Simulation summary

* LaPd8Bi2 [Immm, #71]: r²SCAN electric field gradient Vzz at La -3.77 ×10²¹ V/m², La quadrupolar asymmetry parameter ηQ 0.89, absolute value of the nuclear quadrupole coupling constant of lanthanum 18.8 MHz, maximum lanthanum nuclear quadrupole resonance (NQR) frequency 3.68 MHz, electric field gradient Vzz at Bi 20.9 ×10²¹ V/m², Bi quadrupolar asymmetry parameter ηQ 0.36
* Ag2Cd3P10 [R3m], Si on P's site, site 3a at 0 0 0.53: r2SCAN with HSE06 band edges (0/-) acceptor level above the valence band 0.58 eV, (0/-) acceptor level below the conduction band 0.95 eV
* Sc4CuAu3 [R-3m, #166]: r²SCAN density of states at the Fermi level 0.59 per eV per atom
* ZrO2 [Pca21], interstitial Li: HSE06 (remark: further charges may be stable) zero-phonon line (ZPL) for hole capture at q = 0 4.99 eV, Franck–Condon relaxation energy on hole trapping by the 0 charge state 1.06 eV, avg. phonon energy (h⁺ capture at q = 0) 63 meV, Huang–Rhys factor S (lower bound, hole capture, q = 0) 16.8, classical energy barrier for hole capture by multiphonon emission at charge 0 3.65 eV, vertical emission energy for radiative hole capture by the 0 state 3.93 eV
* Y2RhPt3Al4 [P-4m2]: r²SCAN enthalpy of formation -1.2 eV/atom
* FeCo3Ni2 [Cmmm, #65]: r²SCAN mean atomic volume 11 Å^3/atom
* NbNi3 [Pmmn, #59]: r²SCAN bulk modulus B 231 GPa
* Ba3BiP [P21/c, #14]: r2SCAN+rVV10 occupation n_5p per Ba atom 6.0, mean energy of the filled barium 5p states measured from the valence band edge -13.40 eV, occupation n_6s per Bi atom 1.8, mean energy of the filled bismuth 6s states measured from the valence band edge -9.44 eV, occupation n_6p per Bi atom 4.9, mean energy of the filled bismuth 6p states measured from the valence band edge -0.94 eV
* InGaZnO4 [P2/m], N on O's site next to a vacancy of In, an ordered alloy: PBE0 (remark: N_O–v_In(+4) may not be converged; N_O(+4) may not be converged; the host may rearrange around v_In(0)) pair binding energy for (N_O-Va_In)⁴⁺ from N_O⁴⁺ + Va_In⁰ (energy released on pairing) 5.45 eV
* Ba2ZnBiSb [Cmc21, #36]: r2SCAN+rVV10 distance between the nearest zinc and bismuth atoms 2.87 angstrom, distance between the nearest zinc and antimony atoms 2.93 angstrom, distance between the nearest barium and bismuth atoms 3.40 angstrom
* RbAgNpSe3 [Cmcm]: r2SCAN+rVV10 shifted to the HSE06 gap theoretical energy difference ΔE (absorption onset minus band gap) 0.16 eV, direct optical absorption onset E_onset at 10 μm⁻¹ 2.09 eV, ideal solar conversion efficiency of a 0.5 micron thick PV cell without phonon-assisted absorption 24.6 %
* La2O2(SeO3) [Pc, #7]: r²SCAN (remark: signs depend on the cell's orientation) ionic Pockels coefficient r31 2.05 pm/V, ionic Pockels coefficient r11 1.57 pm/V, ionic Pockels coefficient r33 0.86 pm/V, ionic Pockels coefficient r13 0.55 pm/V, ionic Pockels coefficient r51 0.33 pm/V, ionic Pockels coefficient r53 0.25 pm/V